Calculated properties

Nb3B2 (space group P4/mbm, no. 127)
functional: r2SCAN, harmonic
lowest zone-center optical phonon frequency from r2SCAN (imaginary modes shown as negative): 193 cm-1
highest Γ-point phonon frequency without LO-TO splitting (r2SCAN): 648 cm-1
lowest wavenumber of the cell-doubling phonons calculated with r2SCAN (negative if imaginary): 115 cm-1
most negative vibrational frequency with the r2SCAN meta-GGA (0 if all frequencies are real): 0 cm-1
phonon cutoff frequency from r2SCAN: 648 cm-1
phonon DOS centroid (r2SCAN): 345 cm-1

Ba2Ga5Sn3 (space group C2/c, no. 15)
functional: r²SCAN
Sn 5s PDOS per atom integrated over occupied states: 1.4
occupied Sn 5s band centre relative to EF: -7.56 eV
Sn 5p PDOS per atom integrated over occupied states: 2.8
occupied Sn 5p band centre relative to EF: -3.13 eV

BaNi2P2O8 (space group R-3, no. 148)
functional: GAM
magnetic moment: 0.3 μB per atom

hcp Ni (space group P63/mmc), at 300 K
functional: r²SCAN
percentage ratio of third-order to harmonic forces under classical thermal sampling: 18
100 × τ_4ph⁻¹/τ_total⁻¹ for heat-carrying modes: 17
coherence contribution to lattice thermal conductivity in percent: 0.00